DFT results

r2SCAN+rVV10 gives amorphous Hf60Zr28Ti12 oxide (remark: a learned potential made the glass; this method failed its lab check; its conductivities tend to be low) a thermal conductivity (Allen-Feldman, 300 K) of 0.901 W/mK and a heat diffusivity at 300 K of 0.351 mm²/s.

r2SCAN predicts that Ag2Al2LaMg [P-3m1] has a Vzz at the La nucleus of -3.21 ×10²¹ V/m², an EFG asymmetry parameter η at the La site of 0.00, an unsigned quadrupole coupling constant (QCC) of La of 16.0 MHz, a highest nuclear quadrupole resonance frequency of lanthanum of 3.43 MHz, a Vzz at the Mg nucleus of -0.15 ×10²¹ V/m² and an EFG asymmetry parameter η at the Mg site of 0.00.

r2SCAN predicts that Cu4MgSr2Zn3 [P-4m2] has a volume per atom of 19.5 A^3/atom.

r2SCAN gives Cr4Ir5V [P4/mmm] a Vzz at the V nucleus of 0.48 ×10²¹ V/m², an EFG asymmetry parameter η at the V site of 0.00, an unsigned quadrupole coupling constant (QCC) of V of 0.609 MHz and a highest nuclear quadrupole resonance frequency of vanadium of 0.131 MHz.

r2SCAN predicts that a (001) slab of S2Zr9 [I41/amd] (outermost layer 2 Zr, subsurface 2 Zr and Zr) has a WF of 3.64 eV.

optPBE-vdW predicts that InAlPSb [P2221] (remark: without LO-TO splitting) has a top zone-centre optical mode of 353 cm-1.

HISS predicts that GeSi3Sn4 [R3m] (sheared by +4.5% between the [1-100] and [0001] axes) has an E_strained − E_unstrained of 6.400 meV atom⁻¹ and a shear stress component of 1.698 GPa.

r2SCAN+SOC gives AgCu2PS4 [I-42m] an intrinsic conductivity per unit relaxation time (σ/τ) at T = 900 K of 0.00045 ×10¹⁸ per Ω m s.

PBEsol gives Fe4O13P5 [P-1] (remark: not the ground state) a wavenumber of the lowest-lying optical phonon at the Brillouin zone centre (negative if imaginary) of 64.04 cm-1.

DD-r2SCANH+SOC gives Ge3In4O14Si [R-3m] a calculated band-gap energy of 4.20 eV.

PBEsol gives BiNaS2 [I41/amd] (under uniaxial strain of +1% in the [110] direction, other dimensions fixed) an average distance from each atom to its closest neighbor of 2.804 Å, a shortest S–neighbor distance in the first coordination shell of 2.796 Å and a longest S bond length in the first coordination shell of 3.013 Å.

r2SCAN+U predicts that CrGeO6Sb [P42nm] (at a temperature of 600 K) has a wavenumber below which vibrational modes carry 50% of the heat current of 99 cm-1 and a wavenumber below which vibrational modes carry 90% of the heat current of 253 cm-1.

r2SCAN predicts that Al7Au2Y3 [Cmmm] has a N(EF) with SOC of 0.44 per eV per atom.

PBEsol gives B7P3As2Sb2 [R3m] a Hill-averaged shear modulus GH of 120.0 GPa, a modulus of elasticity (Hill average) of 278.5 GPa, a C11 of 305.8 GPa, a C12 of 55.75 GPa, a C13 of 42.44 GPa and a C33 of 339.7 GPa.

r2SCAN predicts that LuO6RhSr2 [P21/c] has a volume per atom of 13.3 A^3/atom.

HSE06 gives Al on Hf's site next to Mg on Hf's site in HfZrO4 [Pc] (an ordered alloy) a magnetic moment (q = -3) of 0 μ_B.

r2SCAN predicts that PdAu2In2 [R-3m] has a volume per atom of 18.4 A^3/atom.

r2SCAN gives BaGa2SnZn [Imm2] a 4p orbital population per Ga atom (occupied states) of 2.5, a centroid of the occupied Ga 4p PDOS (EF = 0) of -3.01 eV, a 5s orbital population per Sn atom (occupied states) of 1.5, a centroid of the occupied Sn 5s PDOS (EF = 0) of -7.38 eV, a 5p orbital population per Sn atom (occupied states) of 3.0 and a centroid of the occupied Sn 5p PDOS (EF = 0) of -3.05 eV.

r2SCAN predicts that interstitial He in Ti6O [P-31c] has an Eb of one added He atom of -2.85 eV, a ΔV on adding one He atom of 5.7 Å3 and a Δμ_tot of the cell upon incorporation of a single He atom of 0.00 μ_B.

WC predicts that Se4Sn2TaTe2 [C2/m] (remark: doubtful: it includes the strain energy of another functional's geometry) has a formation energy of -0.36 eV atom⁻¹.

rev-vdW-DF2 predicts that 2H-Se2W (under biaxial strain of +1.5% in the (0001) plane) has a wavenumber of the lowest-lying optical phonon at the Brillouin zone centre (negative if imaginary) of 22.03 cm-1.

r2SCAN predicts that GaPtSi2 [R-3m] has a formation energy of -0.37 eV atom⁻¹.

HSE06 gives the O_As–Be_Ga center in cubic AsGa (remark: the host may rearrange around Be_Ga–O_As(-2); shallow levels aren't counted) a q_min (most negative stable charge) of -2 e.

PBEsol+DMFT at 600 K with a fixed double counting, paramagnetic predicts that TiMo6S8 [R-3] (double counting: fixed, bands: pbesol, kelvin: 600) has a DMFT gap in the paramagnetic phase of 0.0 eV, a m*/m_DFT from DMFT of 1.67, an electronic specific heat coefficient γ per formula unit from dynamical mean-field theory of 23.0 mJ/(mol K²), a largest long-time local moment (z component, paramagnetic DMFT) of 0.86 μ_B and a maximum DMFT instantaneous local moment √⟨m_z²⟩ of 1.71 μ_B.